Computed values

Within HISS, monoclinic HfZr4In (P2/m) is found to have a unit-cell volume (Z = 1) of 137.0 Å³ and a volume per atom of 22.83 Å³.
Within DFT-r2SCAN, trigonal Tl3Al2F9 (P-3m1) is found to have a unit cell volume of 209.7 Å³ and a number of formula units Z of 1.
orthorhombic KHgP3O9 (P212121) was studied in r2SCANh, where its volume of the unit cell (Z = 4) equals 783.4 Å³.
Within DFT-r2SCAN, tetragonal Cs2CrSnCl6 (I4/mmm) is found to have a unit cell volume of 597.4 Å³, a number of formula units Z of 2 and a volume per atom of 29.87 Å³.
tetragonal Zn3Ir (I4/mmm) was studied in DFT-r2SCAN, where its volume of the unit cell equals 108.7 Å³ and its number of atoms in the cell equals 8.
triclinic Cd8Zn4Se5S3Te4 (P1) was studied in DFT-PBEsol, where its cell volume V (Z = 1) equals 649.1 Å³ and its volume per atom equals 27.05 Å³.
Within DFT-r2SCAN, L12-ordered CrPt3 is found to have a cell volume V (4 atoms) of 60.00 Å³.
zeta-V2O5 (C2/m) was studied in r2SCAN+D4, where its volume of the unit cell (Z = 6) equals 520.8 Å³.
Ba2Mn2O5 (Cmcm) was studied in r2SCAN+U, where its unit cell volume equals 528.8 Å³, its number of formula units Z equals 4 and its volume per atom equals 14.69 Å³.
hexagonal Ba3Hf3O6(BO3)2 (P-62m) was studied in DFT-r2SCAN, where its unit cell volume (20 atoms) equals 285.0 Å³.
Within SCAN, rutile (titanium(IV) oxide) is found to have a unit cell volume (6 atoms) of 62.42 Å³.
Within r2SCAN+rVV10, tetragonal CaIr2BP (I4mm) is found to have a cell volume V (Z = 2) of 150.0 Å³ and a volume per atom of 15.00 Å³.
Cu2ZnSnS3Se (C2) was studied in DFT-PBEsol, where its unit cell volume equals 646.6 Å³ and its number of atoms in the cell equals 32.
Within DFT-r2SCAN, hexagonal La3HfAs5 (P63/mcm) is found to have a volume of the unit cell (Z = 2) of 434.3 Å³.
Within DFT-r2SCAN, ReF4 (P2/c) is found to have a volume of the conventional unit cell of 147.4 Å³, a number of formula units Z of 2 and a volume per atom of 14.74 Å³.
tetragonal SrMg2As2 (I4/mmm) was studied in BEEF-vdW, where its unit cell volume (Z = 2) equals 250.9 Å³ and its volume per atom equals 25.09 Å³.